r2SCAN+rVV10 gives C38H24Co2N6O10 (P-1) a formation energy relative to the convex hull of 208 meV per atom, a cohesive energy of the solid of 5.45 eV per atom and a crystallographic density Dx of 1.80 g/cm³.
r²SCAN predicts that Ti2Pb2Cs2O7 (P-3m1) has a formation energy relative to the convex hull of 0.0 meV per atom, a cohesive energy of the solid of 5.20 eV per atom, a crystallographic density Dx of 5.32 g/cm³ and a DFT+SOC formation energy of -2.379 eV per atom.
r²SCAN predicts that NpPdPbO6 (P-31c) has a formation energy relative to the convex hull of 45 meV per atom, a cohesive energy of the solid of 4.92 eV per atom, a crystallographic density Dx of 7.98 g/cm³ and a DFT+SOC formation energy of -1.773 eV per atom.
r2SCAN+rVV10 predicts that Ba5Sb2OSe (P4/mmm) has a formation energy relative to the convex hull of 51 meV per atom, a cohesive energy of the solid of 4.37 eV per atom, a crystallographic density Dx of 5.15 g/cm³ and a DFT+SOC formation energy of -1.893 eV per atom.
r2SCAN+rVV10 predicts that C4H10O (P1) has a formation energy relative to the convex hull of 75 meV per atom, a cohesive energy of the solid of 4.11 eV per atom and a crystallographic density Dx of 1.12 g/cm³.
r²SCAN predicts that calcium magnesium tungstate (I4/m) has a formation energy relative to the convex hull of 33 meV per atom, a cohesive energy of the solid of 6.07 eV per atom, a crystallographic density Dx of 5.51 g/cm³ and a DFT+SOC formation energy of -2.975 eV per atom.
r²SCAN predicts that RbKCaH4 (I4mm) has a formation energy relative to the convex hull of 18 meV per atom, a cohesive energy of the solid of 2.29 eV per atom and a crystallographic density Dx of 1.96 g/cm³.
r2SCAN+rVV10 gives ScBa2Cl7 (P21) a formation energy relative to the convex hull of 8 meV per atom, a cohesive energy of the solid of 4.60 eV per atom and a crystallographic density Dx of 3.43 g/cm³.
r2SCAN+rVV10 gives MgRb2Br4 (I4/mmm) a formation energy relative to the convex hull of 8 meV per atom, a cohesive energy of the solid of 3.23 eV per atom and a crystallographic density Dx of 3.66 g/cm³.
r2SCAN+rVV10 gives Hg3CdCl8 (R-3m) a formation energy relative to the convex hull of 21 meV per atom, a cohesive energy of the solid of 2.14 eV per atom, a crystallographic density Dx of 5.47 g/cm³ and a DFT+SOC formation energy of -0.960 eV per atom.
r2SCAN+rVV10 gives SnK2TeSe2 (P-1) a formation energy relative to the convex hull of 33 meV per atom, a cohesive energy of the solid of 3.15 eV per atom, a crystallographic density Dx of 3.88 g/cm³ and a DFT+SOC formation energy of -0.946 eV per atom.
r2SCAN+rVV10 gives Tl3AlCl6 (Cmc21) a formation energy relative to the convex hull of 46 meV per atom, a cohesive energy of the solid of 3.33 eV per atom, a crystallographic density Dx of 4.40 g/cm³ and a DFT+SOC formation energy of -1.410 eV per atom.
r²SCAN predicts that CdCuK2F6 (P4/mmm) has a formation energy relative to the convex hull of 38 meV per atom, a cohesive energy of the solid of 3.70 eV per atom and a crystallographic density Dx of 4.11 g/cm³.
r2SCAN+U predicts that V5O12 (C2) has a formation energy relative to the convex hull of 50 meV per atom and a crystallographic density Dx of 3.13 g/cm³.
r2SCAN+rVV10 predicts that InK2CsAs2 (Ibam) has a formation energy relative to the convex hull of 51 meV per atom, a cohesive energy of the solid of 2.48 eV per atom and a crystallographic density Dx of 3.65 g/cm³.
r2SCAN+rVV10 gives C6H10O (P212121) a formation energy relative to the convex hull of 100 meV per atom, a cohesive energy of the solid of 4.50 eV per atom and a crystallographic density Dx of 1.23 g/cm³.
r2SCAN+rVV10 gives C4H9CuNO3 (P21/c) a formation energy relative to the convex hull of 170 meV per atom, a cohesive energy of the solid of 4.30 eV per atom and a crystallographic density Dx of 2.07 g/cm³.
r²SCAN predicts that MgP (P42/mnm) has a formation energy relative to the convex hull of 76 meV per atom, a cohesive energy of the solid of 3.19 eV per atom and a crystallographic density Dx of 2.03 g/cm³.
r2SCAN+rVV10 gives AlAg4Y3S8 (C2/m) a formation energy relative to the convex hull of 89 meV per atom, a cohesive energy of the solid of 4.69 eV per atom and a crystallographic density Dx of 4.95 g/cm³.
r²SCAN predicts that Y2Ba3O5Br2 (I4/mmm) has a formation energy relative to the convex hull of 10 meV per atom, a cohesive energy of the solid of 5.82 eV per atom and a crystallographic density Dx of 5.40 g/cm³.
r2SCAN+rVV10 gives Tl4SbBr7 (C2/m) a formation energy relative to the convex hull of 63 meV per atom, a cohesive energy of the solid of 2.69 eV per atom, a crystallographic density Dx of 5.89 g/cm³ and a DFT+SOC formation energy of -0.748 eV per atom.
r²SCAN predicts that Nb2Eu3CaO9 (P-3m1) has a formation energy relative to the convex hull of 66 meV per atom, a cohesive energy of the solid of 6.28 eV per atom and a crystallographic density Dx of 6.43 g/cm³.
r²SCAN gives Ti3MgLa2Ca2O12 (P1) a formation energy relative to the convex hull of 14 meV per atom, a cohesive energy of the solid of 6.59 eV per atom and a crystallographic density Dx of 5.08 g/cm³.
r²SCAN gives OsNaTeO6 (P312) a formation energy relative to the convex hull of 0.0 meV per atom, a cohesive energy of the solid of 4.44 eV per atom, a crystallographic density Dx of 6.12 g/cm³ and a DFT+SOC formation energy of -1.264 eV per atom.